Simulation summary

## HfCr3Al2C2 (P3m1)
r²SCAN results
volume of the conventional unit cell (8 atoms): 97.70 Å³
volume per atom: 12.21 Å³

## chalcopyrite CdGeAs2 (No. 122)
r2SCAN+rVV10 results
unit-cell volume (Z = 4): 398.7 Å³

## ScSbSe3 (No. 11)
rVV10 results
unit cell volume: 271.4 Å³
number of formula units Z: 2
volume per atom: 27.14 Å³

## hcp W
r²SCAN results
unit cell volume: 32.61 Å³
number of atoms in the cell: 2

## LaSnSbO6 (R3)
HSE results
conventional cell volume (hexagonal axes): 366.4 Å³
number of atoms in the cell: 27

## LuSi2TaO8 (No. 119)
SevenNet-l3i5 (machine-learned potential) results
cell volume: 264.3 Å³
number of atoms in the cell: 24

## HfZrTi2Se2Te6 (No. 6)
rev-vdW-DF2 results
unit-cell volume: 324.0 Å³
number of formula units Z: 1

## PdAu2Ga3 (No. 26)
r²SCAN results
unit-cell volume: 201.1 Å³
number of formula units Z: 2
volume per atom: 16.76 Å³

## Zr7N6Cl2 (No. 164)
r²SCAN results
unit cell volume (15 atoms): 210.4 Å³

## Co2NiAl4 (R3m)
SevenNet-l3i5 (machine-learned potential) results
conventional cell volume (hexagonal axes, Z = 3): 277.8 Å³

## CoPtAgAl (No. 99)
GGA-PBE results
volume of the unit cell (4 atoms): 57.75 Å³

## CsH2N (No. 8)
r2SCAN+D3(BJ) results
unit cell volume: 143.5 Å³
number of atoms in the cell: 8